DFT results

Pb₅Se₄Te (#139), (100) facet, 8.7-Å-thick slab by GGA-PBEsol => CBM depth below vacuum 3.93 eV
ScSe₂, (001) film, ca. 10 Å thick by HSE06 hybrid DFT => CBM depth below vacuum 3.94 eV
bridgmanite (MgSiO3) (Pnma), (010) surface, ending in O over Si, from the bulk band edges by r2SCAN meta-GGA => CBM depth below vacuum 1.10 eV
Mn(SO₄)₂ (#12), (010) facet, 2 O termination above MnS₂O₄, from the bulk band edges by HSE06 hybrid DFT => CBM depth below vacuum 6.58 eV
Hg2BeTe3 (Cmc21), (010) surface, ending in Te over Be, from the bulk band edges by r²SCAN+rVV10 => CBM depth below vacuum 4.34 eV
CaCuO₂ (#65), (111) facet, O termination above O and CaCu, from the bulk band edges by r2SCAN meta-GGA => CBM depth below vacuum 4.45 eV
AgSbO(SeO3)2 (Cmcm), (100) surface, ending in Se over O, from the bulk band edges by HSE06 hybrid DFT => CBM depth below vacuum 2.60 eV
Sc₂Te₃ (#148), (112̄0) facet, 10.6-Å-thick slab by GGA-PBEsol => CBM depth below vacuum 4.95 eV
In2Ga2Se3Te, sheet by GGA-PBEsol (remark: doubtful) => CBM depth below vacuum 4.44 eV
Ag2CdSiTe2Se2 (C2), (001) surface, ending in half a plane of Cd over Te, from the bulk band edges by HSE06 hybrid DFT => CBM depth below vacuum 4.36 eV
CuMg2V2O8 (P21/c), (101) surface, ending in O (out of CuO2) over MgO, half a plane of O, V, O, CuO (out of CuO2), O, V, MgO and 2 O, from the bulk band edges by r2SCAN meta-GGA => CBM depth below vacuum 6.43 eV
alpha-La₂WO₆, (100) facet, 11.0-Å-thick slab by HSE06 hybrid DFT => CBM depth below vacuum 3.65 eV
Ag2MgInF7 (Imma), (011) surface, ending in half a plane of F over F and F, from the bulk band edges by r2SCAN meta-GGA => CBM depth below vacuum 4.95 eV
Cu2ZnGeSe4 (I-4), (110) surface, ending in CuGeSe2 over CuZnSe2, from the bulk band edges by HSE06 hybrid DFT => CBM depth below vacuum 4.28 eV
Ba₃CdTa₂O₉ (#164), (0001) facet, half a layer of Cd termination above Ba, from the bulk band edges by r2SCAN meta-GGA => CBM depth below vacuum 0.06 eV
Sr₂FeO₃ (#71), (001) facet, 12.4-Å-thick slab by r2SCAN meta-GGA => CBM depth below vacuum 1.34 eV